First-principles data

formula	symmetry	case	functional	remark	result
AuAg3	I4/mmm	-3% biaxial strain in the (001) plane	vdW-DF3-opt2	-	wavenumber of the lowest-lying optical phonon at the Brillouin zone centre (negative if imaginary) 88.98 cm^-1
orthorhombic HgCdGeO4	No. 63	-	r²SCAN	-	n(Hg 5d) per atom summed over filled states 9.8; Hg 5d-band center vs. VBM (occupied states) -5.05 eV; n(Cd 4d) per atom summed over filled states 9.9; Cd 4d-band center vs. VBM (occupied states) -6.11 eV; n(Ge 4s) per atom summed over filled states 0.5; Ge 4s-band center vs. VBM (occupied states) -7.00 eV
(NH4)3Cu4F11	C2	-	r²SCAN+U	-	calculated band gap E_g 2.95 eV
hexagonal Pd2ZrAl	No. 194	-	r²SCAN	-	reflectance (λ = 450 nm) 51 %; reflectance (λ = 550 nm) 45 %; reflectance (λ = 633 nm) 38 %; reflectance (λ = 650 nm) 36 %
orthorhombic Ca3VN3	No. 63	-	HSE06	-	calculated band gap E_g 1.91 eV
tetragonal Cu5GeP	No. 123	-	r²SCAN	-	r2SCAN square-wire resistivity ρ (w = 8 nm, T = 300 K, any SOC correction included) 18.7 micro-ohm cm; Drude relaxation time at 300 K (r2SCAN, with any spin-orbit correction) 13.5 fs; phonon-limited resistivity at 77 K from the Ziman formula (r2SCAN, including any spin-orbit correction) 1.66 micro-ohm cm; unscreened plasma frequency (r2SCAN, spin-orbit corrected where applicable) 6.06 eV; (1/ρ)(dρ/dT) of the phonon-limited resistivity at 300 K in r2SCAN with any SOC correction 0.362 % per K; electrical resistivity anisotropy ratio (max/min) 1.24
BaTcO4Br	C2/m	-	r²SCAN+rVV10	-	calculated band gap E_g 1.44 eV
Ti4GaSn	P-6m2	-4.5% biaxial strain in the (11-20) plane, other dimensions held	r²SCAN+SOC	-	N(E) within ~0.2 eV of E_F 0.835 states/eV per atom; ΔE vs. the undeformed cell 71.80 meV atom⁻¹; average in-plane normal stress (+ tensile, − compressive) -16.69 GPa
hexagonal YV6Ge6	No. 191	-	r²SCAN	-	distance between the nearest vanadium and germanium atoms 2.58 Å; shortest Ge–Ge distance 2.69 Å; distance between the nearest yttrium and germanium atoms 2.87 Å
triclinic Zn3(HPO4)(SeO3)2·H2O(1-10)	No. 2	terminated by O over half a layer of O, half a layer of Se, H, half a layer of O, ZnSe, O and O	r²SCAN	-	out-of-plane displacement of outer oxygen atoms (positive away from the slab centre) -0.34 Å
rhombohedral HfS2	No. 166	Zr dopant on a Hf site, growth conditions giving the lowest defect formation energy	r²SCAN+rVV10 with HSE06 band edges	-	formation energy at the VBM for charge state 0 0.07 eV
monoclinic Ba3Au2In4(100)	No. 12	terminated by 2 In over Ba	r²SCAN	-	workfunction 3.20 eV
cubic VFe2Al	No. 225	(001) biaxial strain, ε_∥ = +1%, ε_⊥ = 0	PBEsol	without LO-TO splitting	maximum zone-center phonon frequency (no LO-TO splitting) 382 cm^-1
tetragonal Cu2CoCl4	No. 121	-	r²SCAN+U	-	Néel temperature T_N 1.0 K; magnetic transition temperature (MFA) 2.3 K; Θ_CW -2.1 K; magnon bandwidth 0.40 meV; maximum spin-wave velocity 0.32 km/s
orthorhombic BaAgIn2Ge	No. 44	-	r²SCAN	-	principal EFG component V_zz at the Ge site 4.54 ×10²¹ V/m²; quadrupole asymmetry parameter for germanium 0.98; Ge quadrupolar coupling constant C_Q (absolute value) 21.5 MHz; maximum germanium nuclear quadrupole resonance (NQR) frequency 3.29 MHz
monoclinic KFe2PdBr8	No. 8	-	r²SCAN+U+rVV10	-	energy above hull (E_hull) 96 meV atom⁻¹; density 4.11 g/cm3